Calculated properties

| Compound | Space group | Theory | Remark | Result |
|---|---|---|---|---|
| CoSi | P21/c, No. 14 | r2SCAN meta-GGA | - | unit cell volume (Z = 12) 252.5 Å³ |
| Nb2Co3Cu | R-3m, No. 166 | r2SCAN meta-GGA | doubtful: the cells may be in different spin or electronic states, so their differences needn't come from the stated change | unit cell volume (hexagonal axes, Z = 3) 228.0 Å³ |
| Pb4MgSe3Te2 | R-3m, No. 166 | r2SCAN+rVV10 | - | unit-cell volume (hexagonal axes) 876.0 Å³; number of atoms in the cell 30; volume per atom 29.20 Å³ |
| BaCaNb2O6 | Fm-3m, No. 225 | vdW-DF-cx | - | unit-cell volume 530.5 Å³; number of formula units Z 4; volume per atom 13.26 Å³ |
| Cs2GeP2 | Ibam, No. 72 | r2SCAN+SOC | - | cell volume V (Z = 4) 693.2 Å³ |
| PbCdTe2 | R-3m, No. 166 | DFT (PBEsol) | - | volume of the unit cell (hexagonal axes, 12 atoms) 358.2 Å³; volume per atom 29.85 Å³ |
| TlF | Pbcm | DFT (PBE) | - | volume of the conventional unit cell 208.2 Å³; number of formula units Z 4 |
| VCr4Sb5 | P63/mmc, No. 194 | r2SCAN meta-GGA | - | unit-cell volume 418.6 Å³; number of formula units Z 2 |
| BiSnF5 | P21/c, No. 14 | r2SCAN+rVV10 | - | unit cell volume (Z = 4) 418.0 Å³ |
| Ru2BeGe | Fm-3m, No. 225 | r2SCAN meta-GGA | - | conventional cell volume 194.4 Å³; number of atoms in the cell 16 |
| HfCoGa5 | P4/mmm | HSE06 hybrid DFT | - | volume of the conventional unit cell 110.3 Å³; number of atoms in the cell 7 |
| BiScCl6 | P-6 | r2SCAN+rVV10 | - | conventional cell volume (8 atoms) 209.6 Å³ |
| Pb2ZnSe3 | P3m1, No. 156 | DFT (PBEsol) | - | unit cell volume 376.0 Å³; number of formula units Z 2 |
| MoW | P4/mmm, No. 123 | PET-OMat-S (machine-learned potential) | - | volume of the unit cell (2 atoms) 32.70 Å³ |
| Au3CdSn | P3m1, No. 156 | DFT (PBEsol) | - | volume of the conventional unit cell (5 atoms) 103.3 Å³ |
| TiNbC | R3m, No. 160 | HISS+SOC | - | unit cell volume (hexagonal axes) 120.3 Å³; number of atoms in the cell 9 |
| Na2NI | P-6m2, No. 187 | DFT (PBEsol) | - | unit cell volume 191.6 Å³; number of formula units Z 2 |
| SiWO5 | Pmma | CHGNet 0.3.0 (machine-learned potential) | - | unit-cell volume 160.3 Å³; number of atoms in the cell 14 |
| hexagonal diamond Si | P63/mmc | SCC-DFTB (tight binding) | - | unit cell volume 81.47 Å³; number of atoms in the cell 4 |
| TaP | I41md, No. 109 | PET-OMAD-S (machine-learned potential) | - | volume of the conventional unit cell (8 atoms) 123.6 Å³ |
| SbBP2 | P-3m1, No. 164 | DFT-LDA | - | conventional cell volume 135.0 Å³; number of formula units Z 2; volume per atom 16.87 Å³ |
| CO2 | C2/c, No. 15 | DFT (PBE) | - | unit cell volume (Z = 8) 191.4 Å³ |
| Ge2S2SeTe | P3m1 | r2SCAN+rVV10 | - | cell volume (6 atoms) 134.4 Å³; volume per atom 22.40 Å³ |
| Li2MgSnTe4 | P2/m, No. 10 | r2SCAN+rVV10 | - | unit cell volume 210.0 Å³; number of atoms in the cell 8; volume per atom 26.25 Å³ |
| Y3In3PaSe8 | R-3m, No. 166 | r2SCAN+rVV10 | - | cell volume (hexagonal axes) 1350 Å³; number of formula units Z 3; volume per atom 30.01 Å³ |
| RbRh3O6 | C2/m, No. 12 | DFT (PBEsol) | - | unit-cell volume (20 atoms) 314.3 Å³ |
| Na2TlBiI4Br2 | P1, No. 1 | PBEsol+D3(BJ) | - | unit cell volume (10 atoms) 355.9 Å³ |
| SiSe2 | P-3m1, No. 164 | rev-vdW-DF2 | - | cell volume V (Z = 1) 64.92 Å³ |
| AgAu4In | C2/m, No. 12 | r2SCAN meta-GGA | - | volume of the conventional unit cell 216.7 Å³; number of atoms in the cell 12 |
| SrNi2F8 | C2, No. 5 | r2SCAN+U | - | volume of the unit cell 281.4 Å³; number of formula units Z 2 |
| Au2GeSe3 | Imm2, No. 44 | PET-MAD-S 1.6 (machine-learned potential) | - | unit cell volume 300.2 Å³; number of atoms in the cell 12 |
| SnGeC4Si2 | I-4, No. 82 | SevenNet-0 (machine-learned potential) | - | unit cell volume 196.1 Å³; number of formula units Z 2; volume per atom 12.26 Å³ |